* tetragonal ZrSiS in No. 129: DFT (PBEsol) magnetic moment 0.00 μB/formula unit
* tetragonal Cs2NiCl5 in No. 107: r2SCAN+rVV10 (remark: another spin order may be lower) magnetic moment 1.00 μB/formula unit
* monoclinic GaRhMo3O8 in No. 9: r2SCAN+U magnetic moment 0.00 μB/formula unit
* orthorhombic VOCl in No. 59: RPBE (remark: other calculations of this phase find no net moment) magnetic moment 2.00 μB/formula unit
* rhombohedral SnBi3Sb6 in No. 166: r2SCAN+rVV10 magnetic moment 0.00 μB/formula unit
* trigonal Cs2NbF6 in No. 164: DFT (r2SCAN) (remark: the magnetic order is undecided) magnetic moment 0.00 μB/formula unit
* MnPd8 in I4/mmm: HLE17 magnetic moment 6.37 μB/formula unit
* cubic MoF3 in No. 221: r2SCAN+U magnetic moment 0.00 μB/formula unit
* orthorhombic Ca2VO3 in No. 71: DFT (PBEsol) magnetic moment 0.00 μB/formula unit
* tetragonal Mn2PdGe in No. 123: r2SCAN+SOC (remark: other calculations of this phase find no net moment) magnetic moment 8.12 μB/formula unit
* monoclinic Y6Ga2O in No. 14: DFT (r2SCAN) magnetic moment 3.99 μB/formula unit
* tetragonal Mg2OSe in No. 129: r2SCAN+rVV10 magnetic moment 0.00 μB/formula unit
* tetragonal CuFeBi in No. 129: hybrid DFT (HSE06) (remark: another spin order may be lower) magnetic moment 2.76 μB/formula unit
* orthorhombic TbPtZn in No. 62: DFT (PBE) (remark: 4f moments left out) magnetic moment 0.00 μB/formula unit
* SmMn2Ge2 in I4/mmm: DFT (r2SCAN) (remark: 4f moments left out) magnetic moment 0.00 μB/formula unit
* monoclinic NaMgHg2F8 in No. 12: DFT (r2SCAN) magnetic moment 1.00 μB/formula unit
* CuCrF5 in Pnma: DFT (r2SCAN) (remark: another spin order may be lower) magnetic moment 4.00 μB/formula unit
* monoclinic KLiSi2O5 in No. 4: DFT (PBEsol) magnetic moment 0.00 μB/formula unit
* monoclinic SrCu2ThS4 in No. 7: DFT (r2SCAN) magnetic moment 0.00 μB/formula unit
* orthorhombic Cs2AuO in No. 58: DFT (r2SCAN) magnetic moment 0.00 μB/formula unit
* Ag2P3 in C2/m: DFT (r2SCAN) magnetic moment 0.00 μB/formula unit
* orthorhombic HfTa2B4 in No. 71: DFT (r2SCAN) magnetic moment 0.00 μB/formula unit
* monoclinic IrCo4Ni2 in No. 8: DFT-LDA (remark: another spin order may be lower) magnetic moment 6.61 μB/formula unit
* monoclinic Na2Cr2SiO6 in No. 5: DFT (PBE) magnetic moment 0.00 μB/formula unit